DFT results

[DFT (PBE)] SnGeSi2O8 [C2]: unit cell volume = 396.0 Å³, number of formula units Z = 2
[DFT (r2SCAN)] La8Pt [Fm-3m]: unit cell volume (36 atoms) = 1359 Å³